Simulation summary

compound	space group	functional	result
BAl₄P₄As	I4̄	HSE06 hybrid DFT	unit cell volume (Z = 2) 375.1 Å³; volume per atom 18.76 Å³
Gd₂AuSb₄	P4̄m2	SevenNet-0 (machine-learned potential)	unit cell volume 190.1 Å³; number of atoms in the cell 7
In₃GaO₆	R3	DFT (PBE)	cell volume V (hexagonal axes, 30 atoms) 372.3 Å³
BaSn₃O₄	Cm	r2SCAN+rVV10	unit-cell volume 289.0 Å³; number of atoms in the cell 16
WCoCuAl	Pmm2	optB86b-vdW	unit cell volume (4 atoms) 50.98 Å³
face-centered cubic thorium	-	r2SCAN meta-GGA	cell volume V 128.1 Å³; number of atoms in the cell 4
Ru₂TaVO₈	Imm2	HSE06 hybrid DFT	conventional cell volume (Z = 2) 252.1 Å³
Pb₅As₂	R3̄m	optB86b-vdW	unit cell volume (hexagonal axes) 600.6 Å³; number of formula units Z 3; volume per atom 28.60 Å³